Calculated properties

cubic InPtCa2 in Fm-3m; DFT (r2SCAN); total magnetic moment: 0.00 μB/formula unit
Sr4Pd3Ge in Amm2; DFT (r2SCAN); total magnetic moment: 0.00 μB/formula unit
cubic MnTiF6 (manganese fluorotitanate) in Fm-3m; WC (remark: other calculations of this phase find no net moment); total magnetic moment: 5.00 μB/formula unit
orthorhombic Al6Ga3Hg4Pd3Ir8 in Pmm2; DFT (r2SCAN); total magnetic moment: 0.00 μB/formula unit
trigonal NaC6O3N3H15Br in P31c; HSE06+D3; total magnetic moment: 0.00 μB/formula unit
orthorhombic TcTiS2Br2 in Imm2; DFT (r2SCAN); total magnetic moment: 0.00 μB/formula unit
hexagonal CrN (chromium(III) nitride) in P63/mmc; DFT (r2SCAN); total magnetic moment: 0.00 μB/formula unit
C15 ZrFe2 in Fd-3m; DFT (PBEsol); total magnetic moment: 2.91 μB/formula unit
tetragonal FeCr4Nb5 in P4/mmm; r²SCAN+rVV10; total magnetic moment: 2.98 μB/formula unit
hexagonal NbAs (niobium monoarsenide) in P-6m2; r²SCAN+rVV10; total magnetic moment: 0.00 μB/formula unit
Ag8SiS6 in Pna21; DFT (r2SCAN); total magnetic moment: 0.00 μB/formula unit
Mn6O5F7 in C2; r²SCAN+U; total magnetic moment: 0.00 μB/formula unit
Ba2PdPtH6 in I4/mmm; hybrid DFT (HSE06); total magnetic moment: 0.00 μB/formula unit
triclinic Mo10MgAg6O33 in P1; r²SCAN+U; total magnetic moment: 0.00 μB/formula unit
rhombohedral Sc2BiTiO6 in R32; SCAN (remark: another spin order may be lower); total magnetic moment: 0.98 μB/formula unit
tetragonal BiAg2Ca5 in I4/mcm; DFT (r2SCAN); total magnetic moment: 0.45 μB/formula unit
trigonal Ca3Ga3TaSi2O14 (calcium tantalum gallium silicate) in P321; hybrid DFT (HSE06); total magnetic moment: 0.00 μB/formula unit
rhombohedral NaInO2 (sodium indate) in R-3m; DFT (r2SCAN); total magnetic moment: 0.00 μB/formula unit
tetragonal SnAu2Lu2 in P42/mnm; DFT (r2SCAN); total magnetic moment: 0.00 μB/formula unit
monoclinic Cs3Ge in C2; DFT (r2SCAN); total magnetic moment: 0.00 μB/formula unit
tetragonal Zn2Co3Hf in P4/mmm; DFT (PBEsol); total magnetic moment: 0.03 μB/formula unit
orthorhombic Ni3Ca2 in Cmce; DFT (r2SCAN); total magnetic moment: 0.00 μB/formula unit
trigonal Sc2SbTe5 in P3m1; r²SCAN+rVV10; total magnetic moment: 0.00 μB/formula unit
BaHf(BO3)2 in R-3c; DFT (r2SCAN); total magnetic moment: 0.00 μB/formula unit